First-principles data

formula  space group  system  method  result
Hf10Ga3Sb3  P-62m  -  r2SCAN meta-GGA  interband ε_2 at 3 eV 12; interband ε_2 at 5 eV 9.9
YAu5  P-62m  -  r2SCAN meta-GGA  mean Bader charge on yttrium atoms 1.84 e; mean Bader charge on gold atoms -0.37 e
RbLiAgBr3  P21/m  -  HSE06 hybrid DFT  calculated E_g (direct) 3.90 eV; calculated band gap including spin-orbit coupling 3.87 eV
ZrTa2C3  P-3m1  double counting: fixed, bands: pbesol, kelvin: 600  PBEsol+DMFT at 600 K with a fixed double counting  proportion of states on the magnetic ions at the poorer edge of the DMFT band gap, defined as 0 if the gap is absent or set by a broad band 0.00 %